Simulation summary

Crystal  Space group  Method  Result
barium mercury arsenide (Ba2HgAs2)  Cmc21  HSE  unit cell volume 653.0 Å³; number of atoms in the cell 20
copper aluminum gallium oxide (Cu2AlGa3O8)  R-3m  r²SCAN  unit cell volume (hexagonal axes) 423.6 Å³; number of formula units Z 3
galena (lead(II) sulfide)  -  PET-MAD-S 1.6 (machine-learned potential)  unit cell volume 214.2 Å³; number of formula units Z 4
AgInSe2  R-3m  PET-OMAD-S (machine-learned potential)  unit cell volume (hexagonal axes, Z = 3) 260.0 Å³; volume per atom 21.66 Å³
In4P2BiSb  Pmm2  SCAN  unit cell volume (8 atoms) 244.6 Å³
AlBAs2  R3m  AM05  unit cell volume (hexagonal axes) 218.2 Å³; number of formula units Z 3; volume per atom 18.19 Å³
intermetallic IrCu6  R-3m  r²SCAN  unit cell volume (hexagonal axes) 252.4 Å³; number of atoms in the cell 21
Sc3K3Se2STe3  Cm  r²SCAN  unit cell volume 687.2 Å³; number of formula units Z 2
beryllium cadmium selenide (BeCd4Se5)  I-4  GGA-PBEsol  unit cell volume 508.6 Å³; number of formula units Z 2
zirconium titanium tin telluride (ZrTi2SnTe8)  P2  rev-vdW-DF2  unit cell volume (Z = 1) 352.7 Å³; volume per atom 29.39 Å³
titanium iron hydride (TiFeH6)  F-43m  r²SCAN  unit cell volume (32 atoms) 204.5 Å³
intermetallic LuSc2WRu4  R-3m  r²SCAN  unit cell volume (hexagonal axes, 24 atoms) 391.9 Å³
W5Ta  P4/mmm  r²SCAN  unit cell volume 97.55 Å³; number of atoms in the cell 6; volume per atom 16.26 Å³
purple gold (AuAl2)  -  PET-OMAD-S (machine-learned potential)  unit cell volume 216.5 Å³; number of atoms in the cell 12; volume per atom 18.04 Å³
nickel iridium germanide (NiIrGe2)  Pmc21  r²SCAN  unit cell volume (8 atoms) 115.8 Å³
intermetallic SrCo3Ni2Sn  P63/mmc  GGA-PBE  unit cell volume (28 atoms) 424.8 Å³
barium ditelluride (BaTe2)  I4/mcm  r2SCAN+rVV10  unit cell volume (12 atoms) 463.2 Å³
ZrLaSbO6  P312  r²SCAN  unit cell volume (9 atoms) 130.9 Å³; volume per atom 14.54 Å³
Nb2Ir2In  P4/mbm  MACE-MPA-0 (machine-learned potential)  unit cell volume 177.0 Å³; number of formula units Z 2
thallium strontium iodide (TlSrI3)  Cmcm  rev-vdW-DF2  unit cell volume (20 atoms) 847.6 Å³
Ta4BC  P4/nbm  r²SCAN  unit cell volume 158.6 Å³; number of formula units Z 2
gold tin sulfide (Au2SnS3)  Cc  vdW-DF-C09  unit cell volume 532.6 Å³; number of atoms in the cell 24; volume per atom 22.19 Å³
boron phosphide (BP)  R-3m  r²SCAN  unit cell volume (hexagonal axes, 12 atoms) 140.1 Å³; volume per atom 11.68 Å³
intermetallic ZrAg2Cd  Fm-3m  PET-OMAD-S (machine-learned potential)  unit cell volume 294.7 Å³; number of formula units Z 4